DFT results

[r2SCAN] Ta3Ti (P4/mmm, No. 123): volume of the unit cell (4 atoms) = 71.36 Å³
[GFN1-xTB (tight binding)] zinc blende SiC: conventional cell volume (8 atoms) = 90.17 Å³
[r2SCAN] GdHS (P-6m2, No. 187): conventional cell volume = 47.10 Å³, number of formula units Z = 1
[PBE] L10 FeNi (P4/mmm): unit-cell volume (2 atoms) = 22.64 Å³
[PBEsol] GeS (P213, No. 198): unit-cell volume (Z = 4) = 152.8 Å³, volume per atom = 19.10 Å³
[PBEsol] Fe4Mn (C2/m, No. 12): unit cell volume = 109.2 Å³, number of atoms in the cell = 10
[PBEsol] Ga2AgS3Cl (Cm, No. 8): unit cell volume = 323.0 Å³, number of formula units Z = 2, volume per atom = 23.07 Å³
[r2SCAN] PdHf2 (I4/mcm, No. 140): unit-cell volume (12 atoms) = 234.3 Å³, volume per atom = 19.53 Å³
[r2SCAN] Ir3Ba2O10 (C2/m, No. 12): unit cell volume = 781.8 Å³, number of atoms in the cell = 60
[AM05] Ta2AsP (Cm): volume of the unit cell = 258.5 Å³, number of formula units Z = 4
[HSE03] RbScF2Cl2 (P4/mmm): unit-cell volume (6 atoms) = 141.4 Å³
[r2SCAN] GaScSr2Se5 (Cmc21, No. 36): unit cell volume = 938.9 Å³, number of atoms in the cell = 36
[r2SCAN] BaBe2N2 (I4/mcm): cell volume (Z = 4) = 268.8 Å³
[r2SCAN] ZnAg2SiSe4 (I-4, No. 82): volume of the conventional unit cell (16 atoms) = 385.9 Å³
[r²SCAN+rVV10] C6H6CrN4S2 (P212121): cell volume (Z = 4) = 972.8 Å³
[PET-OMAD-S (machine-learned potential)] AuBa2N (R3m, No. 160): conventional cell volume (hexagonal axes, Z = 3) = 325.2 Å³